Eu3Sb5O12 (space group I-43m) was studied in r2SCAN, where its calculated band gap equals 0.17 eV.
Within HSE06, C14H6Dy2K2O18 (space group P-1) (remark: 4f levels left out) is found to have a calculated band gap of 4.52 eV.
La2Cu2O5 (space group P42/m) was studied in r2SCAN, where its bulk modulus equals 140 GPa.
A Sb-on-In antisite defect (Sb(In)) in ordered In0.5Al0.5Sb (space group I-42d) was studied in r2SCAN+rVV10 with HSE06 band edges (remark: further charges may be stable), where its unpaired electrons (charge +2) equals 0.00, its unpaired electrons (charge +1) equals 1 and its unpaired electrons (charge 0) equals 0.00.
Within r2SCAN, SrAuScS3 (space group P2_1/m) is found to have a colour CIELAB (L*) of 56, a colour CIELAB (a*) of 2, a colour CIELAB (b*) of -3 and a colour CIELAB (C*) of 4.
ordered K0.5Li0.5F (space group Cmcm) was studied in r2SCAN, where its volume equals 13.6 Å³/atom.
Within r2SCAN, BaTiOF4 (space group Pbcm) is found to have a hole Frohlich coupling of 9.64 and a mean longitudinal polar phonon of 54 meV.
Within r2SCAN+rVV10, PbFI on MoTeS is found to have a binding energy of 13.0 meV/Å², a spacing of 3.59 Å and an interface dipole of -0.126 eV.